## CaLaThB₃N₆ (P-1, no. 2)
G0W0 with the Bethe-Salpeter equation (from r²SCAN) results
energy of the lowest-lying direct excitonic state at the G₀W₀+BSE level: 3.53 eV